DFT results

Formula; Symmetry; experimental value; Method; Remark; Result
trigonal CdCrPuO6; P-31c; -; r²SCAN+U; -; "ΔE_hull 218 meV/atom; crystallographic density Dx 7.35 g/cm^3"
tetragonal Ba8Y4CuW3O24; I4/mmm; -; DFT-r2SCAN; -; "ΔE_hull 23 meV/atom; cohesion energy 6.28 eV per atom; crystallographic density Dx 6.80 g/cm^3; formation enthalpy with spin-orbit coupling -3.060 eV per atom"
orthorhombic Bi(SO4)F; Pnma; -; DFT-r2SCAN; -; "ΔE_hull 4 meV/atom; cohesion energy 4.18 eV per atom; crystallographic density Dx 5.34 g/cm^3; formation enthalpy with spin-orbit coupling -1.596 eV per atom"
Mn2TeI8; C2/m; -; r²SCAN+U+rVV10; -; "ΔE_hull 83 meV/atom; crystallographic density Dx 4.67 g/cm^3; formation enthalpy with spin-orbit coupling -0.425 eV per atom"
orthorhombic CsLaMgTe3; Cmcm; -; r²SCAN+rVV10; -; "ΔE_hull 8 meV/atom; cohesion energy 3.91 eV per atom; crystallographic density Dx 4.73 g/cm^3; formation enthalpy with spin-orbit coupling -1.514 eV per atom"
tetragonal TbCmV2O8; I-4m2; -; DFT-r2SCAN; 4f levels left out; "ΔE_hull 4 meV/atom; crystallographic density Dx 6.36 g/cm^3; net magnetic moment excluding 4f moments 7 μB per formula unit"
CsFe2P5O16; Pc; -; r²SCAN+U; -; "ΔE_hull 0.0 meV/atom; crystallographic density Dx 3.20 g/cm^3"
monoclinic RbS3; P21/c; -; r²SCAN+rVV10; -; "ΔE_hull 7 meV/atom; cohesion energy 3.16 eV per atom; crystallographic density Dx 2.62 g/cm^3"
inverse perovskite Sr3GeO; Pnma; -; r²SCAN+rVV10; -; "ΔE_hull 0.0 meV/atom; cohesion energy 4.19 eV per atom; crystallographic density Dx 4.59 g/cm^3"
hexagonal CaBi4Si3O13; P63; -; DFT-r2SCAN; -; "ΔE_hull 9 meV/atom; cohesion energy 5.25 eV per atom; crystallographic density Dx 6.82 g/cm^3; formation enthalpy with spin-orbit coupling -2.195 eV per atom"
triclinic MgCr2O2(PO4)2; P1; -; r²SCAN+U; -; "ΔE_hull 36 meV/atom; crystallographic density Dx 3.52 g/cm^3"
monoclinic CaFeF5; P21/c; density 3.22 g/cm³; r²SCAN+U; -; "ΔE_hull 15 meV/atom; crystallographic density Dx 3.19 g/cm^3"